Calculated properties

RPBE run on BrILiRb in R3m finished: unit cell volume (hexagonal axes) = 454.5 Å³, number of formula units Z = 3
DFT-PBE run on AgSbSe2 in P3m1 finished: volume of the conventional unit cell (Z = 1) = 123.9 Å³
DFT (LDA) run on C₅FeSe₅ in C2/c finished: volume of the conventional unit cell (Z = 4) = 967.1 Å³, volume per atom = 21.98 Å³
MACE-MPA-0+D3(BJ) (machine-learned potential) run on CuSbSTe in C2/m finished: volume of the conventional unit cell (Z = 4) = 381.4 Å³, volume per atom = 23.84 Å³
rVV10 run on GeSb₂SnTe₅ in R3m finished: unit cell volume (hexagonal axes, 27 atoms) = 905.4 Å³
DFT-r2SCAN run on cubic calcium metasilicate perovskite in Pm-3m finished: cell volume (Z = 1) = 45.55 Å³
DFT-r2SCAN run on Os₂P₂Yb in I4/mmm finished: cell volume V = 157.2 Å³, number of atoms in the cell = 10
DFT (LDA) run on Ge₄TaV in Pmc2₁ finished: volume of the conventional unit cell (Z = 2) = 186.9 Å³
PET-OMat-S+D3(BJ) (machine-learned potential) run on boron subphosphide in R-3m finished: cell volume V (hexagonal axes, 42 atoms) = 359.9 Å³, volume per atom = 8.569 Å³
r²SCAN+rVV10 run on Ca2Yb2Sb2O in I4/mmm finished: cell volume V = 348.3 Å³, number of atoms in the cell = 14
DFT-r2SCAN run on Mn2CuGa in P4/mmm finished: unit cell volume (4 atoms) = 54.84 Å³
HISS+SOC run on AlCuHg₂S₃Te in P1 finished: unit cell volume = 188.8 Å³, number of atoms in the cell = 8
r²SCAN+rVV10 run on KPaPd₂Sb₂ in P-3m1 finished: cell volume = 156.6 Å³, number of formula units Z = 1, volume per atom = 26.10 Å³
DFT-r2SCAN run on germanium in I4/mmm finished: unit cell volume = 193.6 Å³, number of atoms in the cell = 8
DFT-HSE06 run on AuCl₂HRb₄ in P2/m finished: unit cell volume = 299.0 Å³, number of atoms in the cell = 8
DFT-r2SCAN run on Cu2PtGa in P4/mmm finished: unit cell volume (Z = 1) = 52.56 Å³
SCAN run on WC-type tantalum arsenide finished: unit cell volume (Z = 1) = 34.01 Å³
PW91 run on CuAu-type BiNa finished: unit-cell volume (Z = 1) = 58.40 Å³
r²SCAN+rVV10 run on α-lead tin fluoride finished: cell volume V (12 atoms) = 186.6 Å³, volume per atom = 15.55 Å³
SevenNet-l3i5 (machine-learned potential) run on alpha-chromium finished: unit cell volume (2 atoms) = 23.22 Å³, volume per atom = 11.61 Å³
DFT-r2SCAN run on B₄HfMn in Cmmm finished: unit cell volume (24 atoms) = 210.2 Å³
DFT-r2SCAN run on Co₅Ni in Cmmm finished: volume of the conventional unit cell (12 atoms) = 129.2 Å³
DFT-r2SCAN run on Ag₈La₃Zn₃ in C2/m finished: unit cell volume (Z = 2) = 593.3 Å³, volume per atom = 21.19 Å³
DFT-r2SCAN run on Bi₂MnY₆ in P-62m finished: unit cell volume = 263.2 Å³, number of atoms in the cell = 9, volume per atom = 29.24 Å³
DFT-r2SCAN run on Hg8SSe7 in P3m1 finished: volume of the conventional unit cell (16 atoms) = 466.2 Å³
DFT-r2SCAN run on Mg2HgZnSb4 in P21 finished: cell volume (16 atoms) = 444.0 Å³
DFT-PBEsol run on TiW2NbC4 in Pmm2 finished: conventional cell volume = 84.91 Å³, number of formula units Z = 1, volume per atom = 10.61 Å³
r²SCAN+U run on CoCO3 in R-3c finished: cell volume (hexagonal axes) = 281.1 Å³, number of atoms in the cell = 30, volume per atom = 9.370 Å³
DFT-r2SCAN run on CsMgBr3 in P63/mmc finished: unit cell volume (Z = 2) = 333.1 Å³, volume per atom = 33.31 Å³
DFT-r2SCAN run on MgNZr₂ in R-3m finished: cell volume V (hexagonal axes) = 216.5 Å³, number of formula units Z = 3
DFT-r2SCAN run on Cs₂F₆GaRb in Fm-3m finished: volume of the unit cell = 767.2 Å³, number of formula units Z = 4
DFT (LDA) run on CdF₄Zn in Cmmm finished: cell volume V (12 atoms) = 154.0 Å³